Calculated properties

formula, space group, theory, result
C₁₄H₁₆Cl₂N₄O₄, "C2/c, #15", r2SCAN+rVV10, b-axis hole effective mass 12 mₑ; hole effective mass mh* at 8° from [100] 16 mₑ
C₄H₁₄N₂O₁₀Te₂V₂, "P2₁/c, #14", r2SCAN+U+rVV10, hole effective mass along the c axis 2.6 mₑ; b-axis hole effective mass 3.6 mₑ
Mg₂ScO₂(PO₄), "C2/c, #15", DFT-r2SCAN, m* of holes at 20° from the normal to (100) 2.5 mₑ; b-axis hole effective mass 5.2 mₑ; m* of holes at 20° from the c-axis 31 mₑ
Cs4IBr3, Cmmm, r2SCAN+rVV10, hole effective mass along the c axis 1.8 mₑ; hole effective mass along [100] 8.6 mₑ; b-axis hole effective mass 36 mₑ
CoU2O6, P321, r2SCAN+U, hole effective mass along the c axis 35 mₑ
C₆H₁₄MgN₈O₁₄, "P1̄, #2", r2SCAN+rVV10, hole mass 2° off [110] 4.6 mₑ; hole mass 16° off [11̄0] 13 mₑ
RbZnAlAs₂, "Cmme, #67", r2SCAN+rVV10, hole effective mass along [100] 0.39 mₑ; hole effective mass along the c axis 1.5 mₑ
Fr₃OI, "P6₃/mmc, #194", r2SCAN+rVV10, hole effective mass in the ab plane 8.6 mₑ; hole effective mass along the c axis 12 mₑ